Simulation summary

r2SCAN run on LaICl2 (Cmcm) finished: cell volume per atom = 29.6 Å3/atom
r2SCAN run on cubic IrMnTe (F-43m) finished: mass density = 10.66 g cm⁻³, formation energy with respect to competing phases = 183 meV per atom, cohesive energy (E_coh) = 4.48 eV atom⁻¹, Fermi-level density of states = 0.46 per eV per atom
HSE06 run on B1 MgO, -1.2% biaxial strain parallel to (111) finished: computed minimum vertical band gap = 6.597 eV; vs expt.: unstrained MgO (Fm-3m): band gap = 7.77 eV
PBEsol+DMFT at 600 K with a fixed double counting run on orthorhombic Co3Ni (Pnma), double counting: fixed, kelvin: 600 finished: magnetic-ion character at the poorer band edge in DMFT, set to 0 if gapless or if a wide band determines the gap = 0.0 %
r²SCAN+rVV10 run on scheelite-type IO4Rb finished: mass density = 4.17 g cm⁻³, formation energy with respect to competing phases = 102 meV per atom, cohesive energy (E_coh) = 3.08 eV atom⁻¹; vs expt.: density = 3.918 g/cm³ (tetragonal, given as specific gravity)
PBEsol run on 40 µm thick 3C-GaN layer doped at 2 × 10¹⁵ cm⁻³ finished: mixing enthalpy ΔH_mix relative to the binaries = 6.5 meV per atom
r2SCAN run on orthorhombic Ca2F7In (Aem2) finished: cell volume per atom = 12.3 Å3/atom
PBE+D3(BJ) run on brucite (H2MgO2), [11-20], [1-100] shear strain component = +1.2% finished: bulk modulus B = 56 GPa; vs expt.: unstrained H2MgO2 (brucite, P-3m1): bulk modulus = 42 GPa
r2SCAN run on CaF2-type CoSi2, -1% [110] uniaxial strain finished: electrical resistivity at 300 K = 8.9 μΩ-cm; vs expt.: unstrained CoSi2 (fluorite, Fm-3m): resistivity = 15 μΩ cm (298 K, approximate)
r2SCAN run on cubic H6LiMn2Re (Fm-3m) finished: mass density = 6.44 g cm⁻³, cohesive energy (E_coh) = 3.05 eV atom⁻¹
HSE06 run on tetragonal AuBr2Cs (I4/mcm) finished: computed band gap = 4.09 eV
PBEsol, with the gap widened to HSE06's run on Mg6SbPN2 (P4/mmm), carriers: electrons finished: electronic part of the relative permittivity after widening the bandgap to that of HSE06 = 9.6, static dielectric constant ε0 with a scissor correction to the HSE06 gap = 33.6